orthorhombic NiTiGe (Pnma, no. 62); r²SCAN; S_vib(50 K) 3.9 J/(mol K); S_vib(100 K) 20.1 J/(mol K); S_vib(200 K) 54.9 J/(mol K); S_vib(298 K) 81.0 J/(mol K); S_vib(600 K) 130.5 J/(mol K); S_vib(1000 K) 168.3 J/(mol K)
Ca2SnI6 (P-31m); r2SCAN+rVV10; S_vib(50 K) 103.5 J/(mol K); S_vib(100 K) 217.8 J/(mol K); S_vib(200 K) 359.1 J/(mol K); S_vib(298 K) 446.4 J/(mol K); S_vib(600 K) 601.2 J/(mol K); S_vib(1000 K) 715.5 J/(mol K)
trigonal Sr₂TeI₂ (P3̄m1, no. 164); r2SCAN+rVV10; S_vib(50 K) 53.5 J/(mol K); S_vib(100 K) 118.0 J/(mol K); S_vib(200 K) 198.0 J/(mol K); S_vib(298 K) 246.5 J/(mol K); S_vib(600 K) 333.0 J/(mol K); S_vib(1000 K) 396.5 J/(mol K)
BaAl4S7 (Pmn21); r²SCAN; S_vib(50 K) 40 J/(mol K); S_vib(100 K) 108 J/(mol K); S_vib(200 K) 230 J/(mol K); S_vib(298 K) 325 J/(mol K); S_vib(600 K) 516 J/(mol K); S_vib(1000 K) 665 J/(mol K)
LiSi2N3 (Cmc21); r²SCAN; S_vib(50 K) 0.6 J/(mol K); S_vib(100 K) 6.0 J/(mol K); S_vib(200 K) 30.0 J/(mol K); S_vib(298 K) 58.2 J/(mol K); S_vib(600 K) 133.2 J/(mol K); S_vib(1000 K) 201.6 J/(mol K)
anti-Ruddlesden-Popper Ca₄Sb₂O (I4/mmm, no. 139); r2SCAN+rVV10; S_vib(50 K) 24.5 J/(mol K); S_vib(100 K) 80.5 J/(mol K); S_vib(200 K) 172.2 J/(mol K); S_vib(298 K) 234.5 J/(mol K); S_vib(600 K) 352.1 J/(mol K); S_vib(1000 K) 440.3 J/(mol K)
orthorhombic GaScMgO₄ (Imma, no. 74); r²SCAN; S_vib(50 K) 2.8 J/(mol K); S_vib(100 K) 17.5 J/(mol K); S_vib(200 K) 63.0 J/(mol K); S_vib(298 K) 108.5 J/(mol K); S_vib(600 K) 211.4 J/(mol K); S_vib(1000 K) 296.1 J/(mol K)
Na2Pt(OH)6 (P-3); r2SCAN+rVV10; S_vib(50 K) 15 J/(mol K); S_vib(100 K) 51 J/(mol K); S_vib(200 K) 134 J/(mol K); S_vib(298 K) 208 J/(mol K); S_vib(600 K) 381 J/(mol K); S_vib(1000 K) 534 J/(mol K)
cubic Sc₅AgS₈ (F4̄3m, no. 216); r²SCAN; S_vib(50 K) 34 J/(mol K); S_vib(100 K) 115 J/(mol K); S_vib(200 K) 276 J/(mol K); S_vib(298 K) 396 J/(mol K); S_vib(600 K) 626 J/(mol K); S_vib(1000 K) 802 J/(mol K)
orthorhombic Ac₂NI₂Cl (Ibam, no. 72); r2SCAN+rVV10; S_vib(50 K) 46.2 J/(mol K); S_vib(100 K) 106.8 J/(mol K); S_vib(200 K) 189.6 J/(mol K); S_vib(298 K) 243.6 J/(mol K); S_vib(600 K) 343.8 J/(mol K); S_vib(1000 K) 419.4 J/(mol K)
BiScIn2O6 (R3); r²SCAN; S_vib(50 K) 18 J/(mol K); S_vib(100 K) 60 J/(mol K); S_vib(200 K) 150 J/(mol K); S_vib(298 K) 225 J/(mol K); S_vib(600 K) 381 J/(mol K); S_vib(1000 K) 504 J/(mol K)
Cs3B6H12Se4Br (P63mc); r²SCAN; S_vib(50 K) 114 J/(mol K); S_vib(100 K) 231 J/(mol K); S_vib(200 K) 398 J/(mol K); S_vib(298 K) 523 J/(mol K); S_vib(600 K) 814 J/(mol K); S_vib(1000 K) 1076 J/(mol K)